Calculated properties

r²SCAN+rVV10 run on Ca1 O6 Ra2 (C2/c, monoclinic) finished: unit cell volume (36 atoms) = 574.2 Å³
DFT-HSE06 run on SrTa2N4 (P63) finished: unit cell volume = 972.7 Å³, number of atoms in the cell = 56
DFT-r2SCAN run on F6 Hf1 K1 Tl1 (P3̄1c, trigonal) finished: unit cell volume = 354.6 Å³, number of atoms in the cell = 18
DFT-r2SCAN run on BeAl2O4 (Fd-3m) finished: unit cell volume = 454.7 Å³, number of atoms in the cell = 56
DFT-r2SCAN run on Al2 La1 O6 Sc1 (P3̄m1, trigonal) finished: unit cell volume = 118.4 Å³, number of atoms in the cell = 10
r²SCAN+rVV10 run on C1 Co2 (Pnnm, orthorhombic) finished: unit cell volume = 52.86 Å³, number of formula units Z = 2
r²SCAN+rVV10 run on BaCuH (P4/nmm) finished: unit cell volume = 126.8 Å³, number of formula units Z = 2
PET-OMAD-S (machine-learned potential) run on InGaSc2N4 (P3m1) finished: unit cell volume (8 atoms) = 110.1 Å³, volume per atom = 13.76 Å³